* MnSnSbAsO8 in Cm: PBE (remark: another spin order may be lower) magnetic moment 4.87 μB per formula unit
* barium hafnium tantalum oxide Ba3Hf2Ta2O12 in P-4m2: r²SCAN magnetic moment 0.00 μB/formula unit
* cobalt manganese antimonide CoMnSb in I-4m2: PBEsol (remark: not the ground state) magnetic moment 0.00 μB/formula unit
* Ca2LaGa2ZrSi2BO14 in C2: HSE06 total spin moment per formula unit 0.00 μB
* VOCl in Pmmn: HSE06 (remark: other calculations of this phase find no net moment) net magnetic moment 2.00 μB per formula unit
* CsYSn2S6 in P63/mcm: PBE net magnetic moment 0.00 μB per formula unit
* YSiTe3 in R-3: r²SCAN+rVV10 magnetic moment 0.00 μB/formula unit
* manganese aluminum silicide Mn2Al3Si2 in Cm: r²SCAN total magnetization per formula unit 0.00 μB
* Ni2Rh3Cu intermetallic in C2/c: r²SCAN net moment per formula unit 4.00 μB
* Mn4GeP8 in I41/a: PBE (remark: another spin order may be lower) total magnetic moment 4.19 μB/formula unit
* nickel oxide Ni5O8 in Imm2: r²SCAN+U net magnetic moment 0.00 μB/formula unit
* Cs6Te2BrCl in P-3m1: r²SCAN+rVV10 magnetic moment 0.00 μB/formula unit
* Nb2O3F3 in Cmm2: HSE06 net magnetic moment 0.00 μB/formula unit
* zirconium tantalum nitride Zr2TaN4 in C2/m: r²SCAN net magnetic moment 0.00 μB/formula unit
* CoNiIr3In2 intermetallic in P63/mmc: r²SCAN magnetic moment 4.86 μB/formula unit
* RuFe intermetallic in Cmmm: optB88-vdW (remark: another spin order may be lower) total spin moment 3.25 μB per formula unit
* Co2NiCu2 intermetallic in Immm: WC (remark: another spin order may be lower) net moment 3.53 μB/formula unit
* MgGeAs2 in P-4m2: r²SCAN magnetic moment 0.00 μB per formula unit
* Cu2InMoO4 in R-3m: r²SCAN+U total magnetization per formula unit 0.00 μB
* Fe2Rh intermetallic in Fd-3m: rev-vdW-DF2 (remark: another spin order may be lower) magnetic moment 4.30 μB/formula unit
* cadmium zinc sulfide Cd2ZnS3 in Imm2: r²SCAN magnetic moment 0.00 μB per formula unit
* yttrium nickel aluminum germanide Y2NiAl4Ge2 in I4/mmm: r²SCAN magnetic moment per formula unit 0.00 μB
* cobalt aluminum oxide CoAlO3 in R3c: r²SCAN+U magnetic moment 0.00 μB per formula unit
* Zr4BN in Imma: PBEsol magnetic moment 0.00 μB/formula unit
* Tm2Ir3Cu intermetallic in R-3m: r²SCAN (remark: 4f moments left out) magnetic moment 0.00 μB/formula unit
* Tb2PtAl6Si4 in R-3m: r²SCAN (remark: 4f moments left out) net moment 0.00 μB/formula unit
* niobium tin boride Nb2SnB2 in Immm: r²SCAN total magnetization per formula unit 0.00 μB
* ScZr2O5Br in P21/c: r²SCAN+D4 total spin moment 0.00 μB per formula unit
* strontium lanthanum beryllium oxide Sr2LaBeO5 in Pnma: r²SCAN+rVV10 (remark: the magnetic order is undecided) magnetic moment per formula unit 1.00 μB
* cobalt aluminum germanide CoAlGe in P4/nmm: optB86b-vdW total spin moment per formula unit 0.44 μB
* titanium oxide Ti7O13 in C2/m: r²SCAN magnetic moment 0.00 μB per formula unit
* barium lanthanum hafnium nitride BaLa5Hf12N18 in C2/m: r²SCAN net moment 0.00 μB/formula unit